MgAuO2(NO3) (P-1), non-spin-polarized by r²SCAN+rVV10 -> volume 13.7 Å³ per atom